Calculations on NiCu [C2/m] with r²SCAN yield a number of 3d electrons per nickel atom in filled states of 8.9, a centroid of the occupied Ni 3d PDOS (E_F = 0) of -1.70 eV, a number of 3d electrons per copper atom in filled states of 9.8 and a centroid of the occupied Cu 3d PDOS (E_F = 0) of -2.93 eV.
Calculations on C6H8N2O6 [C2/c] with r2SCAN+rVV10 yield a number of 2p electrons per nitrogen atom in filled states of 3.3 and a normalized first moment of the occupied N 2p projected density of states about the VBM of -3.53 eV.
Calculations on Ag3Ni3PdO8 [C2/m] with r2SCAN+U yield a number of 4d electrons per silver atom in filled states of 9.7, a centroid of the occupied Ag 4d PDOS (E_F = 0) of -3.49 eV, a number of 3d electrons per nickel atom in filled states of 8.1, a centroid of the occupied Ni 3d PDOS (E_F = 0) of -3.67 eV, a number of 4d electrons per palladium atom in filled states of 7.8 and a centroid of the occupied Pd 4d PDOS (E_F = 0) of -4.40 eV.
Calculations on Tl3BiPu2S6 [C2/m] with r2SCAN+rVV10 yield a number of 6d electrons per plutonium atom in filled states of 2.0, a number of 5f electrons per plutonium atom in filled states of 5.3, a normalized first moment of the occupied Pu 5f projected density of states about the VBM of -0.58 eV, a number of 3p electrons per sulfur atom in filled states of 4.6 and a normalized first moment of the occupied S 3p projected density of states about the VBM of -2.88 eV.
With r²SCAN, we obtain for Sc4TiAl [Cmmm] a number of 3d electrons per scandium atom in filled states of 1.9, a centroid of the occupied Sc 3d PDOS (E_F = 0) of -1.07 eV, a number of 3d electrons per titanium atom in filled states of 2.8, a centroid of the occupied Ti 3d PDOS (E_F = 0) of -1.21 eV, a number of 3p electrons per aluminum atom in filled states of 2.8 and a centroid of the occupied Al 3p PDOS (E_F = 0) of -2.01 eV.
With r2SCAN+rVV10, we obtain for Rb3LuP2S8 [P21] a number of 3p electrons per sulfur atom in filled states of 4.7 and a normalized first moment of the occupied S 3p projected density of states about the VBM of -2.23 eV.
With r²SCAN, we obtain for SrYNi10 [Pmmm] a number of 4d electrons per yttrium atom in filled states of 2.3, a centroid of the occupied Y 4d PDOS (E_F = 0) of -2.84 eV, a number of 3d electrons per nickel atom in filled states of 8.9 and a centroid of the occupied Ni 3d PDOS (E_F = 0) of -1.89 eV.
Calculations on C14H13N3O2S [P-1] with r2SCAN+rVV10 yield a number of 2p electrons per carbon atom in filled states of 2.7, a normalized first moment of the occupied C 2p projected density of states about the VBM of -5.22 eV, a number of 1s electrons per hydrogen atom in filled states of 0.7, a normalized first moment of the occupied H 1s projected density of states about the VBM of -5.49 eV, a number of 2p electrons per oxygen atom in filled states of 4.4 and a normalized first moment of the occupied O 2p projected density of states about the VBM of -3.93 eV.
With r²SCAN, we obtain for Pd6ZnSi [I4/mmm] a number of 4d electrons per palladium atom in filled states of 9.4, a centroid of the occupied Pd 4d PDOS (E_F = 0) of -2.92 eV, a number of 3d electrons per zinc atom in filled states of 10, a centroid of the occupied Zn 3d PDOS (E_F = 0) of -7.66 eV, a number of 3p electrons per silicon atom in filled states of 2.8 and a centroid of the occupied Si 3p PDOS (E_F = 0) of -4.89 eV.
Calculations on Ba7LaRh3 [R3m] with r2SCAN+rVV10 yield a number of 5p electrons per barium atom in filled states of 6.0, a centroid of the occupied Ba 5p PDOS (E_F = 0) of -14.00 eV, a number of 5d electrons per lanthanum atom in filled states of 2.2, a centroid of the occupied La 5d PDOS (E_F = 0) of -1.81 eV, a number of 4f electrons per lanthanum atom in filled states of 0.2 and a centroid of the occupied La 4f PDOS (E_F = 0) of -1.88 eV.
With r2SCAN+rVV10, we obtain for La6C2N [C2/m] a number of 2p electrons per nitrogen atom in filled states of 3.8 and a centroid of the occupied N 2p PDOS (E_F = 0) of -3.34 eV.
Calculations on ZrP2Se [Pm] with r2SCAN+rVV10 yield a number of 4d electrons per zirconium atom in filled states of 2.9, a number of 3p electrons per phosphorus atom in filled states of 3.4, a number of 4p electrons per selenium atom in filled states of 4.5 and a centroid of the occupied Se 4p PDOS (E_F = 0) of -3.11 eV.
With r²SCAN, we obtain for Ti3VPd [Ima2] a number of 3d electrons per titanium atom in filled states of 2.9, a centroid of the occupied Ti 3d PDOS (E_F = 0) of -1.19 eV, a number of 3d electrons per vanadium atom in filled states of 4.0, a centroid of the occupied V 3d PDOS (E_F = 0) of -1.28 eV, a number of 4d electrons per palladium atom in filled states of 9.1 and a centroid of the occupied Pd 4d PDOS (E_F = 0) of -4.28 eV.
With r2SCAN+U, we obtain for La4FeGa3O12 [P-1] a number of 5d electrons per lanthanum atom in filled states of 1.1, a normalized first moment of the occupied La 5d projected density of states about the VBM of -2.81 eV, a number of 4f electrons per lanthanum atom in filled states of 0.2, a normalized first moment of the occupied La 4f projected density of states about the VBM of -2.01 eV, a number of 3d electrons per iron atom in filled states of 5.6 and a normalized first moment of the occupied Fe 3d projected density of states about the VBM of -5.58 eV.
Calculations on RbCu2HgCl6 [P-1] with r2SCAN+U+rVV10 yield a number of 3p electrons per chlorine atom in filled states of 5.6 and a normalized first moment of the occupied Cl 3p projected density of states about the VBM of -3.06 eV.
Calculations on C24H26N4O6S2 [P-1] with r2SCAN+rVV10 yield a number of 2p electrons per nitrogen atom in filled states of 3.5, a normalized first moment of the occupied N 2p projected density of states about the VBM of -6.36 eV, a number of 3p electrons per sulfur atom in filled states of 1.4 and a normalized first moment of the occupied S 3p projected density of states about the VBM of -7.11 eV.
Calculations on C15H16AgN3O3S [P-1] with r2SCAN+rVV10 yield a number of 2p electrons per nitrogen atom in filled states of 3.6, a normalized first moment of the occupied N 2p projected density of states about the VBM of -5.67 eV, a number of 1s electrons per hydrogen atom in filled states of 0.6, a normalized first moment of the occupied H 1s projected density of states about the VBM of -6.27 eV, a number of 3p electrons per sulfur atom in filled states of 3.8 and a normalized first moment of the occupied S 3p projected density of states about the VBM of -3.66 eV.
Calculations on pyrochlore indium digermanate with r²SCAN yield a number of 4p electrons per germanium atom in filled states of 1.0, a normalized first moment of the occupied Ge 4p projected density of states about the VBM of -4.43 eV, a number of 2p electrons per oxygen atom in filled states of 5.0 and a normalized first moment of the occupied O 2p projected density of states about the VBM of -2.68 eV.
Calculations on Ti2TaMo3 [Cmmm] with r²SCAN yield a number of 3d electrons per titanium atom in filled states of 2.8, a centroid of the occupied Ti 3d PDOS (E_F = 0) of -1.38 eV, a number of 5d electrons per tantalum atom in filled states of 4.0, a centroid of the occupied Ta 5d PDOS (E_F = 0) of -2.07 eV, a number of 4d electrons per molybdenum atom in filled states of 5.4 and a centroid of the occupied Mo 4d PDOS (E_F = 0) of -1.79 eV.
Calculations on K3Tl3CrBr8 [C2/m] with r2SCAN+U+rVV10 yield a number of 3p electrons per potassium atom in filled states of 6.0, a normalized first moment of the occupied K 3p projected density of states about the VBM of -13.36 eV, a number of 6s electrons per thallium atom in filled states of 1.9, a normalized first moment of the occupied Tl 6s projected density of states about the VBM of -4.44 eV, a number of 6p electrons per thallium atom in filled states of 0.8 and a number of 3d electrons per chromium atom in filled states of 4.6.
With r2SCAN+rVV10, we obtain for AgZnBr3 [C2/m] a number of 4d electrons per silver atom in filled states of 9.9, a normalized first moment of the occupied Ag 4d projected density of states about the VBM of -2.33 eV, a number of 3d electrons per zinc atom in filled states of 10, a normalized first moment of the occupied Zn 3d projected density of states about the VBM of -6.46 eV, a number of 4p electrons per bromine atom in filled states of 5.6 and a normalized first moment of the occupied Br 4p projected density of states about the VBM of -2.62 eV.
Calculations on ordered In0.875Al0.125Sb [F-43m] with r2SCAN+rVV10 yield a number of 5p electrons per antimony atom in filled states of 3.5 and a normalized first moment of the occupied Sb 5p projected density of states about the VBM of -2.55 eV.
With r²SCAN, we obtain for HfGa2 [I41/amd] a number of 5d electrons per hafnium atom in filled states of 3.3, a centroid of the occupied Hf 5d PDOS (E_F = 0) of -2.70 eV, a number of 4s electrons per gallium atom in filled states of 1.0, a centroid of the occupied Ga 4s PDOS (E_F = 0) of -6.88 eV, a number of 4p electrons per gallium atom in filled states of 2.1 and a centroid of the occupied Ga 4p PDOS (E_F = 0) of -3.83 eV.
Calculations on ZrPd5 [C2/m] with r²SCAN yield a number of 4d electrons per zirconium atom in filled states of 2.7, a centroid of the occupied Zr 4d PDOS (E_F = 0) of -3.17 eV, a number of 4d electrons per palladium atom in filled states of 9.3 and a centroid of the occupied Pd 4d PDOS (E_F = 0) of -2.89 eV.